At the r2SCAN+D3(BJ) level, Sn2SSe3 (Cm) (Cm order with 46% unlike pairs) shows a density of 4.366 g/cm³, a mean distance to the nearest neighbour of 2.488 Å, a lattice constant a of 11.17 Å, a lattice constant b of 6.598 Å, a lattice constant c of 11.17 Å and a β of the conventional cell of 110.7 °.
Experimentally, PbO (Pbcm) has a density of 9.64 g/cm³ (yellow, orthorhombic (massicot), 303 K, X-ray) and a cohesive energy of 3.4134 eV per atom (yellow, 0 K). At the r2SCAN+rVV10 level, massicot (PbO) shows a density of 9.64 g/cm³, an energy above competing phases of -193 meV/atom and a cohesive energy of 4.24 eV/atom.
According to r2SCAN+U+rVV10, RbCuO (No. 139) has a density of 4.31 g/cm³ and an energy above competing phases of -56 meV/atom.
According to r2SCAN+D4, ZnAl2 (No. 164) has a density of 4.31 g/cm³, an energy above competing phases of 25 meV/atom and a states at Fermi level of 0.33 per eV per atom.
According to DFT-r2SCAN, Y4Al4O11 (P1) has a density of 5.23 g/cm³, an energy above competing phases of 82 meV/atom and a cohesive energy of 6.72 eV/atom.
At the r2SCAN0 level, Mg15NiO16 (No. 131) shows a density of 3.78 g/cm³ and an energy above competing phases of 766 meV/atom.
According to DFT-r2SCAN, Ag4GeO4 (No. 2) has a density of 7.21 g/cm³.
According to a learned potential, non-crystalline Te-Sb-Ge (18 at.% Sb and 17 at.% Ge, balance Te) has a density of 5.731 g/cm³, a number density of 29.447 atoms/nm³ and a mean coordination of 2.970.
According to r2SCAN+U, LiVSiO4 (No. 62) has a density of 3.59 g/cm³ and an energy above competing phases of 15 meV/atom.
According to DFT-r2SCAN, Sr3LaTi4O12 (No. 204) has a density of 5.43 g/cm³, an energy above competing phases of 1 meV/atom, a cohesive energy of 6.60 eV/atom and a states at Fermi level of 0.21 per eV per atom.
At the DFT-r2SCAN level, In2WO6 (No. 150) shows a density of 7.66 g/cm³, an energy above competing phases of 1 meV/atom and a cohesive energy of 5.35 eV/atom.
According to DFT-r2SCAN, NiPt3Zn2 (No. 123) (remark: elastically unstable) has a density of 15.5 g/cm³.